Computed values

r2SCAN meta-GGA run on trigonal LaRhSe in #156 finished: heat of formation = -1.4 eV/atom
r2SCAN meta-GGA run on Sr2LaTaO6 in P21/c finished: heat of formation = -3.4 eV/atom
r2SCAN+rVV10 run on tetragonal BiCuSb2 in #129 finished: heat of formation = 0.2 eV/atom
r2SCAN meta-GGA run on Mo2Ru5AlB2 in P4/mbm finished: heat of formation = -0.4 eV/atom
SCAN run on tetragonal AsNi6Sn in #123 (remark: doubtful: it includes the strain energy of another functional's geometry) finished: heat of formation = -0.2 eV/atom
revPBE run on orthorhombic KO6Te2Y in #62 finished: heat of formation = -1.8 eV/atom
r2SCAN meta-GGA run on tetragonal GaGe7Ti4 in #119 finished: heat of formation = -0.4 eV/atom
r2SCAN+rVV10 run on cubic OsSc2Zn in #225 finished: heat of formation = -0.5 eV/atom
r2SCAN+rVV10 run on triclinic Br8KTaTl2 in #2 finished: heat of formation = -1.1 eV/atom
HSE06 hybrid DFT run on tetragonal lanthanum oxytelluride in #139 finished: heat of formation = -3.2 eV/atom
r2SCAN meta-GGA run on Ta0.267Hf0.733C in #225, randomly mixed alloy finished: heat of formation = -1.0 eV/atom
r2SCAN+rVV10 run on triclinic C11H9Cl2NO5 in #2 finished: heat of formation = -0.4 eV/atom
B3LYP run on orthorhombic Cs2MgSe8Sn3 in #19 (remark: it relaxed far from the starting structure) finished: heat of formation = -0.9 eV/atom
r2SCAN meta-GGA run on KLu2F7 in Cmmm finished: heat of formation = -4.1 eV/atom
DFT-LDA run on monoclinic As2BiScSe4Te2 in #8 (remark: doubtful: it includes the strain energy of another functional's geometry) finished: heat of formation = -0.5 eV/atom
r2SCAN+SOC run on tetragonal Ga8Pb in #139 (remark: doubtful: it includes the strain energy of another functional's geometry) finished: heat of formation = 0.2 eV/atom
SevenNet-0 (machine-learned potential) run on monoclinic Ga3P2Sb in #8 finished: heat of formation = -0.3 eV/atom
r2SCAN meta-GGA run on tetragonal MgPt6Zr in #123 finished: heat of formation = -0.9 eV/atom
r2SCAN meta-GGA run on tetragonal MgPd4Y3 in #123 finished: heat of formation = -0.8 eV/atom
HSE06 hybrid DFT run on hexagonal AsZr2 in #189 finished: heat of formation = -1.1 eV/atom
MACE-MPA-0 (machine-learned potential) run on GeSi12C in R3m finished: heat of formation = 0.1 eV/atom
r2SCAN meta-GGA run on tetragonal Cu6Ge2Mg in #123 finished: heat of formation = 0.0 eV/atom
DFT-LDA run on trigonal Al2MoO9Sr3 in #164 (remark: doubtful: it includes the strain energy of another functional's geometry) finished: heat of formation = -3.2 eV/atom
DFT-LDA run on tetragonal Al4CuSi in #141 (remark: doubtful: it includes the strain energy of another functional's geometry) finished: heat of formation = -0.1 eV/atom